scandium cobalt iron germanide ScCoFeGe2 in I-4m2 by rMS-RPBEl => conventional cell volume 147.5 Å³, number of atoms in the cell 10
GaAl2C in P3m1 by r2SCAN => conventional cell volume (Z = 1) 55.64 Å³, volume per atom 13.91 Å³
NaAlTe2 in I4/mcm by PET-OMAD-S+D3(BJ) (machine-learned potential) => conventional cell volume (16 atoms) 413.8 Å³
Ba3SbN in Pnma by r2SCAN => conventional cell volume 669.8 Å³, number of formula units Z 4
ZrNbCGa in P-3m1 by SG4 => conventional cell volume (Z = 2) 122.5 Å³
silver tin antimonide Ag6SnSb in Pmm2 by SevenNet-l3i5 (machine-learned potential) => conventional cell volume (8 atoms) 158.2 Å³
Ta-Be compound TaBe2 in Fd-3m by r2SCAN => conventional cell volume (Z = 8) 275.8 Å³
rubidium sodium tantalum oxide Rb2NaTa3O9 in P-3m1 by r2SCAN-L => conventional cell volume 194.1 Å³, number of atoms in the cell 15